DFT results

## TaSiC2 in P63mc
PET-OMat-S (machine-learned potential) results
unit cell volume: 99.54 Å³
number of formula units Z: 2

## CuLa2Mg3 in Pmm2
DFT (r2SCAN) results
unit-cell volume (6 atoms): 156.9 Å³

## Al8Pt3Ti in C222
MACE-MPA-0 (machine-learned potential) results
cell volume: 400.2 Å³
number of atoms in the cell: 24
volume per atom: 16.68 Å³

## MnIrZn4 in C2/m
hybrid DFT (HSE06) results
unit-cell volume: 169.9 Å³
number of formula units Z: 2

## ordered Cd0.5Zn0.5Te in P-4m2
DFT (r2SCAN) results
unit-cell volume (4 atoms): 127.1 Å³
volume per atom: 31.77 Å³

## MoCrO6 in P21/c
r²SCAN+rVV10 results
unit cell volume (Z = 4): 421.1 Å³

## Ni4Ag5 in I4/mmm
DFT (PBEsol) results
conventional cell volume: 249.2 Å³
number of atoms in the cell: 18

## CoMnTa2 in Fm-3m
DFT (r2SCAN) results
volume of the conventional unit cell: 228.8 Å³
number of formula units Z: 4

## ZnSeO4 in Pmn21
DFT (r2SCAN) results
unit cell volume: 140.4 Å³
number of atoms in the cell: 12

## ludlamite H8Fe3P2O12
hybrid DFT (HSE06) results
unit-cell volume (50 atoms): 455.9 Å³

## Ca3RhCu in Pmmn
PET-OMAD-S (machine-learned potential) results
cell volume V (10 atoms): 242.5 Å³

## CrB-type YSi in Cmcm
DFT (PBEsol) results
unit cell volume (8 atoms): 168.5 Å³

## barium manganese arsenide in I4/mmm
r²SCAN+rVV10 results
unit-cell volume: 229.2 Å³
number of atoms in the cell: 10

## Hg5S4Te in I-4m2
Stillinger-Weber (force field) results
conventional cell volume: 532.2 Å³
number of formula units Z: 2

## ordered Al0.5Ga0.5BiS2 in C2/m
MACE-MPA-0 (machine-learned potential) results
unit cell volume (32 atoms): 730.7 Å³
volume per atom: 22.83 Å³

## c-boron nitride
PET-MAD-S 1.6 (machine-learned potential) results
cell volume: 46.84 Å³
number of formula units Z: 4